Calculated properties

r2SCAN run on Rh2HfAl (I4/mmm) finished: EFG Vzz (Rh) = 0.81 ×10²¹ V/m², rhodium electric field gradient (EFG) asymmetry parameter = 0.00, EFG Vzz (Hf) = -1.07 ×10²¹ V/m², hafnium electric field gradient (EFG) asymmetry parameter = 0.00, magnitude of e²qQ/h at the Hf site = 87.5 MHz, highest nuclear quadrupole resonance frequency of hafnium = 18.7 MHz
r2SCAN run on NiRh3Zn2 (Cmmm) finished: EFG Vzz (Ni) = 0.93 ×10²¹ V/m², nickel electric field gradient (EFG) asymmetry parameter = 0.05, magnitude of e²qQ/h at the Ni site = 3.65 MHz, highest nuclear quadrupole resonance frequency of nickel = 1.82 MHz
r2SCAN run on FrLa(SeO4)2 (P-3) finished: EFG Vzz (Fr) = 12.5 ×10²¹ V/m², francium electric field gradient (EFG) asymmetry parameter = 0.00, EFG Vzz (La) = -6.55 ×10²¹ V/m², lanthanum electric field gradient (EFG) asymmetry parameter = 0.00, magnitude of e²qQ/h at the La site = 32.6 MHz, highest nuclear quadrupole resonance frequency of lanthanum = 6.99 MHz
r2SCAN+rVV10 run on Y2Te (Pnma) finished: EFG Vzz (Te) = -6.74 ×10²¹ V/m², tellurium electric field gradient (EFG) asymmetry parameter = 0.21